With r²SCAN with HSE06 band edges, we obtain for an oxygen interstitial in scheelite strontium tungsten oxide (in the growth that favours it most) a defect formation energy of the +2 charge state for E_F at the valence band edge of 1.34 eV, a defect formation energy of the +1 charge state for E_F at the valence band edge of 1.39 eV, a defect formation energy of the 0 charge state for E_F at the valence band edge of 2.46 eV, a defect formation energy of the -1 charge state for E_F at the valence band edge of 5.46 eV and a defect formation energy of the -2 charge state for E_F at the valence band edge of 8.82 eV.